Computed values

Within r2SCAN+U+rVV10, VTlRbI$_{6}$ (space group P312, trigonal) is found to have a unit-cell volume of 387.8 Å³ and a number of atoms in the cell of 9.
AgPt$_{4}$ (space group R-3m, rhombohedral) was studied in EAM (force field), where its volume of the conventional unit cell (hexagonal axes) equals 228.4 Å³, its number of formula units Z equals 3 and its volume per atom equals 15.23 Å³.
Cd$_{2}$GeO$_{4}$ (space group I4/mmm, tetragonal) was studied in DFT (PBEsol), where its cell volume (14 atoms) equals 160.9 Å³ and its volume per atom equals 11.49 Å³.
Ir$_{2}$RuO$_{7}$ (space group C2/c, monoclinic) was studied in r2SCAN+rVV10, where its cell volume V (Z = 4) equals 416.8 Å³ and its volume per atom equals 10.42 Å³.
Within r2SCAN meta-GGA, Ti3MoRh2 (space group P-3m1) is found to have a volume of the conventional unit cell of 178.5 Å³, a number of atoms in the cell of 12 and a volume per atom of 14.87 Å³.
RuW$_{7}$ (space group C2/m, monoclinic) was studied in HISS, where its volume of the unit cell (Z = 2) equals 247.0 Å³.
Within r2SCANh, La2IrTa3O12 (space group P-1) is found to have a volume of the unit cell (Z = 2) of 484.6 Å³.
GeNH$_{6}$F (space group R3m, rhombohedral) was studied in r2SCAN+D3(BJ)+SOC, where its unit cell volume (hexagonal axes, Z = 3) equals 273.7 Å³ and its volume per atom equals 10.14 Å³.